{"formula": "LiSeAsS", "sg": "#8", "xc": "DFT-r2SCAN", "cell volume [Å³]": 164.6, "number of atoms in the cell": 8}
{"formula": "In2BP3O12", "sg": "#176", "xc": "PBE0", "cell volume (36 atoms) [Å³]": 461.2, "volume per atom [Å³]": 12.81}